Simulation summary

Crystal, Symmetry, Theory, Remark, Bulk-to-shear modulus ratio, Compressional wave velocity [km/s], Sound velocity vT (shear mode) [km/s], Debye velocity [km/s], θD [K], Lower limit of lattice thermal conductivity [W m-1 K-1]
Sr4Ru6O18Cl, I23, r2SCAN, -, 2.12, 5.25, 2.83, 3.16, 393, 1.1
HfMnF6, #148, r2SCAN+U, -, 0.48, 2.57, 1.91, 2.06, 242, 0.56
Mg3RuRh2Ga3, P-62m, r2SCAN, "metallic, and in good metals electrons carry most of the heat", 2.51, 5.13, 2.62, 2.93, 350, 0.93
δ-Al3Pd2, #164, r2SCAN, "metallic, and in good metals electrons carry most of the heat", 1.91, 6.26, 3.47, 3.87, 458, 1.2
L21 InAg2La, -, r2SCAN, "metallic, and in good metals electrons carry most of the heat", 3.59, 3.44, 1.55, 1.75, 182, 0.45
FeSn3P6O24, #146, r2SCAN+U, -, 1.42, 5.38, 3.24, 3.59, 444, 1.1
GaCu4La2Si3, #115, r2SCAN, "metallic, and in good metals electrons carry most of the heat", 1.69, 5.41, 3.11, 3.46, 398, 0.97
YSeS, #14, r2SCAN, -, 1.80, 5.14, 2.90, 3.23, 345, 0.78
GaMn4SiC2, #187, r2SCAN, "metallic, and in good metals electrons carry most of the heat", 2.07, 6.67, 3.61, 4.03, 542, 1.6
IrRuS4, #14, r2SCAN, "metallic, and in good metals electrons carry most of the heat", 1.47, 6.66, 3.97, 4.40, 529, 1.3
MnMoHf, #74, r2SCAN, "metallic, and in good metals electrons carry most of the heat", 2.24, 4.86, 2.57, 2.87, 336, 0.86
Co3Si7, Im-3m, r2SCAN, -, 1.53, 8.32, 4.92, 5.45, 702, 1.9
AlZnCu2S4, #121, r2SCAN, "metallic, and in good metals electrons carry most of the heat", 2.78, 5.63, 2.78, 3.12, 351, 0.89
Bi2TiHf3P2, #156, r2SCAN, "metallic, and in good metals electrons carry most of the heat", 1.71, 4.41, 2.53, 2.81, 305, 0.70
SnAuTb, #186, r2SCAN, "metallic, and in good metals electrons carry most of the heat", 1.83, 3.67, 2.07, 2.30, 239, 0.53
CuPt5Mn2, #139, r2SCAN, "metallic, and in good metals electrons carry most of the heat", 2.28, 4.56, 2.40, 2.69, 327, 0.87
CsS2O4, #14, r2SCAN, -, 2.06, 2.70, 1.47, 1.64, 178, 0.42
Ba3Si6O9N4, #143, r2SCAN, -, 1.63, 6.37, 3.70, 4.11, 506, 1.3
Ga3Zn4MgLa2, #115, r2SCAN, "metallic, and in good metals electrons carry most of the heat", 1.47, 4.66, 2.78, 3.08, 337, 0.77
InCaTe2, #123, r2SCAN+rVV10, "metallic, and in good metals electrons carry most of the heat", 2.19, 3.61, 1.93, 2.15, 204, 0.42
FeMn3Y2Ge4, #115, r2SCAN, "metallic, and in good metals electrons carry most of the heat", 1.58, 5.07, 2.97, 3.30, 377, 0.90
GdNaCs2P2, #72, r2SCAN+rVV10, -, 2.14, 3.09, 1.66, 1.85, 171, 0.34
Ca6AsP2N, #14, r2SCAN, -, 2.02, 5.74, 3.13, 3.49, 357, 0.79
AlSrON, #29, r2SCAN, -, 2.10, 6.68, 3.60, 4.02, 494, 1.3
C4H14Na2O9S4, #7, r2SCAN+rVV10, -, 2.14, 4.28, 2.30, 2.57, 353, 1.1
CoFeYP2, #119, r2SCAN, "metallic, and in good metals electrons carry most of the heat", 1.57, 6.29, 3.69, 4.09, 506, 1.3
CaGe3Se4, #6, r2SCAN, -, 1.86, 3.62, 2.03, 2.26, 230, 0.50
Zr5Ge3, #140, r2SCAN, "metallic, and in good metals electrons carry most of the heat", 1.66, 5.69, 3.29, 3.65, 402, 0.93
NiNaRbAs2, #63, r2SCAN, -, 1.56, 3.49, 2.05, 2.27, 234, 0.51
Zn2Au2La, #139, r2SCAN, "metallic, and in good metals electrons carry most of the heat", 5.36, 3.32, 1.28, 1.45, 157, 0.43
G-phase Ni16V6Si7, -, r2SCAN, "metallic, and in good metals electrons carry most of the heat", 1.89, 6.91, 3.84, 4.28, 565, 1.6
V2Mg4O9, #165, r2SCAN, -, 2.37, 8.30, 4.31, 4.83, 669, 2.0